{"formula": "ordered Sn0.75Si0.25", "sg": "R3m, No. 160", "xc": "SevenNet-l3i5 (machine-learned potential)", "conventional cell volume (hexagonal axes, 12 atoms) [Å³]": 381.1}
{"formula": "Cu5Si2", "sg": "Cmcm, No. 63", "xc": "r²SCAN", "conventional cell volume [Å³]": 349.7, "number of formula units Z": 4}
{"formula": "Fe7InCN", "sg": "F-43m, No. 216", "xc": "r²SCAN", "conventional cell volume (Z = 4) [Å³]": 462.6}
{"formula": "Sc2Ti2WAl3", "sg": "I-4m2, No. 119", "xc": "PET-OMat-S (machine-learned potential)", "conventional cell volume (Z = 2) [Å³]": 281.0, "volume per atom [Å³]": 17.56}
{"formula": "NbPbS2", "sg": "P63/mmc, No. 194", "xc": "PET-OMAD-S (machine-learned potential)", "conventional cell volume [Å³]": 170.6, "number of formula units Z": 2}
{"formula": "CdHg3S4", "sg": "Amm2, No. 38", "xc": "GGA-PBEsol", "conventional cell volume [Å³]": 426.8, "number of formula units Z": 2, "volume per atom [Å³]": 26.67}
{"formula": "lithium manganese(III) oxide", "sg": "I-42d, No. 122", "xc": "HSE06", "conventional cell volume [Å³]": 161.0, "number of formula units Z": 4, "volume per atom [Å³]": 10.06}
{"formula": "NaTlMnCl4", "sg": "P21/m, No. 11", "xc": "r2SCAN+U+rVV10", "conventional cell volume (Z = 2) [Å³]": 376.5}
{"formula": "ScCu6Al", "sg": "Pm-3, No. 200", "xc": "r²SCAN", "conventional cell volume (8 atoms) [Å³]": 104.5}
{"formula": "Cd2Hg2ZnTe5", "sg": "Imm2, No. 44", "xc": "Stillinger-Weber (force field)", "conventional cell volume [Å³]": 653.2, "number of formula units Z": 2}
{"formula": "Ba2Pd3", "sg": "R-3m, No. 166", "xc": "r²SCAN", "conventional cell volume (hexagonal axes, 15 atoms) [Å³]": 433.3}
{"formula": "HfWN2", "sg": "P-6, No. 174", "xc": "GGA-PBEsol", "conventional cell volume [Å³]": 136.9, "number of formula units Z": 3}
{"formula": "Co3Si", "sg": "P63/mmc, No. 194", "xc": "HSE06", "conventional cell volume (Z = 2) [Å³]": 79.84, "volume per atom [Å³]": 9.980}
{"formula": "Ag2FeCl4", "sg": "I-42m, No. 121", "xc": "r2SCAN+U", "conventional cell volume [Å³]": 394.1, "number of formula units Z": 2}
{"formula": "Zn4TiSiO8", "sg": "F-43m, No. 216", "xc": "GGA-PBEsol", "conventional cell volume [Å³]": 570.0, "number of formula units Z": 4, "volume per atom [Å³]": 10.18}
{"formula": "Cu2Au4O3", "sg": "C2, No. 5", "xc": "r²SCAN", "conventional cell volume [Å³]": 1668, "number of formula units Z": 14}
{"formula": "RuTiAl2", "sg": "Fm-3m, No. 225", "xc": "MACE-MPA-0 (machine-learned potential)", "conventional cell volume (Z = 4) [Å³]": 235.8}
{"formula": "YMgTl", "sg": "P63mc, No. 186", "xc": "r²SCAN", "conventional cell volume (Z = 2) [Å³]": 151.6}
{"formula": "LaMgCu2Ga2", "sg": "P-3m1, No. 164", "xc": "r²SCAN", "conventional cell volume (Z = 1) [Å³]": 113.0}
{"formula": "Bi3O4I", "sg": "P4/mmm, No. 123", "xc": "GGA-PBEsol", "conventional cell volume (Z = 1) [Å³]": 150.5}
{"formula": "chalcopyrite GaP0.5As0.5", "xc": "GGA-PBEsol", "conventional cell volume [Å³]": 341.0, "number of atoms in the cell": 16}
{"formula": "Hf3CoNi2Si3", "sg": "P3m1, No. 156", "xc": "SevenNet-0 (machine-learned potential)", "conventional cell volume (Z = 1) [Å³]": 146.4, "volume per atom [Å³]": 16.27}
{"formula": "Zr6CN5", "sg": "P4/mmm, No. 123", "xc": "r2SCAN+rVV10", "conventional cell volume (Z = 1) [Å³]": 146.2}
{"formula": "InGa3N3Sb", "sg": "P3m1, No. 156", "xc": "rVV10", "conventional cell volume [Å³]": 133.4, "number of atoms in the cell": 8, "volume per atom [Å³]": 16.67}